r2SCAN run on Li3Rh (P63/mmc) finished: net magnetic moment = 0.00 μB/formula unit
r2SCAN run on LaPrFeN2 (Pnma) (remark: 4f moments left out) finished: total spin moment = 2.35 μB per formula unit
r2SCAN run on LaCeSe2F2 (P4mm) finished: magnetic moment = 1.00 μB/formula unit
r2SCAN run on Ta2FeOsAl2 (P4/mmm) (remark: the magnetic order is undecided) finished: net magnetic moment = 1.95 μB per formula unit
r2SCAN run on ZnScGaTiO6 (P-1) finished: total spin moment = 0.00 μB per formula unit
r²SCAN+rVV10 run on RbAu2As (I41/amd) finished: total spin moment per formula unit = 0.00 μB
r²SCAN+rVV10 run on AgGe2SbTe4 (R3m) finished: net magnetic moment = 0.00 μB per formula unit
r²SCAN+rVV10 run on Ag2ZnGeTe4 (I-4) finished: magnetic moment = 0.00 μB/formula unit